First-principles data

Q: What does r²SCAN give for Mg3ZrRh2 (Amm2, #38)?
A: The volume is 18 Å³ per atom.

Q: What does GGA-PBEsol give for Hf3PdCoCuAl3 (P-6, #174)?
A: The formation energy is -0.6 eV per atom.

Task: estimate the r²SCAN result for YPtGe2 (Immm, #71).
Answer: unscreened plasma energy of free electrons 3.47 eV, least unscreened plasma energy over polarisations 2.47 eV, lowest plasmon 16.96 eV, sunlight absorbed by an opaque piece 49 %, daylight through a 10 nm film 24 % and width of hyperbolic range 0.00 eV

Q: What does r²SCAN give for Au3Sn2Ge (Cmc21)?
A: The reflectance (450 nm) is 70 %, the reflectance (550 nm) is 70 %, the reflectance (633 nm) is 69 % and the reflectance (650 nm) is 69 %.

Task: estimate the r²SCAN result for the (10-10) surface of Ni2Ga2Ge (P-3m1, #164) (spin polarisation off).
Answer: surface energy 1.1 J/m²

Task: estimate the PET-OMat-S (machine-learned potential) result for AgRhSi2 (P2_1/m, #11) (remark: without LO-TO splitting).
Answer: highest zone-center phonon frequency 420 cm⁻¹

Task: estimate the r²SCAN+U result for CuZn3W4O16 (P2, #3).
Answer: mean Bader charge (Cu) 1.37 e, mean Bader charge (Zn) 1.46 e, mean Bader charge (W) 3.18 e and mean Bader charge (O) -1.15 e

Task: estimate the r²SCAN+rVV10 result for GaRhCl6 (C2).
Answer: layer thickness between outermost nuclei 2.66 Å, layer spacing in the crystal 5.74 Å and shortest contact between layers 3.60 Å

Q: What does r²SCAN+rVV10 give for the (010) surface of CuInTeS (Cc, #9) (outermost layer Cu, subsurface S)?
A: The surface energy is 0.5 J/m².

Task: estimate the r²SCAN result for Ca3Cu4Al4 (I-43m, #217).
Answer: plasma frequency 2.97 eV, rms Fermi velocity 3.16 ×10⁵ m/s and resistivity times mean free path 19.0 ×10⁻¹⁶ Ω m²

Task: estimate the HSE result for CaNiPaS4 (P21/m).
Answer: calculated band gap 0.0 eV

Q: What does r²SCAN+U+rVV10 give for Co(OH)2 (cobalt dihydroxide) (C2/m, #12)?
A: The layer thickness between outermost nuclei is 4.01 Å, the layer strain when freed is -0.5 %, the layer spacing in the crystal is 4.53 Å and the shortest contact between layers is 1.89 Å.

Task: estimate the r²SCAN shifted to the HSE06 gap result for RbSr2RuO5 (Immm, #71).
Answer: refractive index at long wavelengths 2.17, electronic permittivity 4.73, refractive index at 589 nm 2.34, birefringence at long wavelengths 0.159, birefringence at 589 nm 0.287 and Abbe number 6.7

Task: estimate the r²SCAN result for Cu4Zn5Ga (C2/m, #12).
Answer: width of hyperbolic range 0.00 eV and mean interband ε2 from 800 to 2500 nm 51

Q: What does r²SCAN give for Hf4C3N (R-3m, #166)?
A: The net magnetic moment is 0.0 μB per atom.

Task: estimate the MVS result for SiTe (Imma) (on the lattice of SiSe).
Answer: density of states within about 0.2 eV of the Fermi level 0.118 states/eV per atom